Computed values

At the r²SCAN level, monoclinic Ti2V4Si3C3 [C2/c] shows a plasma frequency of 3.20 eV, a rms Fermi velocity of 2.93 ×10⁵ m/s, a resistivity times mean free path of 16.1 ×10⁻¹⁶ Ω m², a lowest plasma frequency of 1.78 eV, a highest plasma frequency of 3.80 eV and a resistivity times mean free path along best axis of 12.3 ×10⁻¹⁶ Ω m².